Calculated properties

crystal; space group; theory; result
C₅H₆AgClN₂O₄; P1̄; r2SCAN+rVV10; "average Ag vibrational frequency ωav 89 cm⁻¹; average C vibrational frequency ωav 863 cm⁻¹; average O vibrational frequency ωav 464 cm⁻¹; average N vibrational frequency ωav 701 cm⁻¹; average H vibrational frequency ωav 1699 cm⁻¹; average Cl vibrational frequency ωav 634 cm⁻¹"
copper manganese vanadium oxide CuMnVO₄; Cmcm; r2SCAN+U; "average Cu vibrational frequency ωav 105 cm⁻¹; average Mn vibrational frequency ωav 179 cm⁻¹; average V vibrational frequency ωav 388 cm⁻¹; average O vibrational frequency ωav 414 cm⁻¹"
Cs2HgO2; I4/mmm; r2SCAN+rVV10; "average Cs vibrational frequency ωav 65 cm⁻¹; average Hg vibrational frequency ωav 84 cm⁻¹; average O vibrational frequency ωav 318 cm⁻¹"
L12 HfRh₃; -; DFT-r2SCAN; "average Hf vibrational frequency ωav 118 cm⁻¹; average Rh vibrational frequency ωav 164 cm⁻¹"
calcium rhodium tin oxide Ca₂RhSnO₆; P2₁/c; DFT-r2SCAN; "average Ca vibrational frequency ωav 215 cm⁻¹; average Rh vibrational frequency ωav 259 cm⁻¹; average Sn vibrational frequency ωav 207 cm⁻¹; average O vibrational frequency ωav 412 cm⁻¹"
gallium zirconium nitride GaZr₄N₃; P6₃/mmc; DFT-r2SCAN; "average Ga vibrational frequency ωav 132 cm⁻¹; average Zr vibrational frequency ωav 199 cm⁻¹; average N vibrational frequency ωav 483 cm⁻¹"
filled skutterudite CeOs₄P₁₂; -; DFT-r2SCAN; "average Ce vibrational frequency ωav 87 cm⁻¹; average Os vibrational frequency ωav 168 cm⁻¹; average P vibrational frequency ωav 345 cm⁻¹"
C₅H₅Cs (cesium cyclopentadienide); Pnma; r2SCAN+rVV10; "average Cs vibrational frequency ωav 61 cm⁻¹; average C vibrational frequency ωav 797 cm⁻¹; average H vibrational frequency ωav 1590 cm⁻¹"
europium palladium silicide Eu₂PdSi₃; P6/mmm; DFT-r2SCAN; "average Eu vibrational frequency ωav 92 cm⁻¹; average Pd vibrational frequency ωav 124 cm⁻¹; average Si vibrational frequency ωav 271 cm⁻¹"
LiLa(CO3)2; C2/c; DFT-r2SCAN; "average Li vibrational frequency ωav 445 cm⁻¹; average La vibrational frequency ωav 132 cm⁻¹; average C vibrational frequency ωav 1012 cm⁻¹; average O vibrational frequency ωav 504 cm⁻¹"
BaGa₄O₁₂Sb₂; I4/m; DFT-r2SCAN; "average Ba vibrational frequency ωav 77 cm⁻¹; average Ga vibrational frequency ωav 239 cm⁻¹; average Sb vibrational frequency ωav 246 cm⁻¹; average O vibrational frequency ωav 476 cm⁻¹"
BaAu2GeS4; C2221; DFT-r2SCAN; "average Ba vibrational frequency ωav 67 cm⁻¹; average Au vibrational frequency ωav 78 cm⁻¹; average Ge vibrational frequency ωav 204 cm⁻¹; average S vibrational frequency ωav 252 cm⁻¹"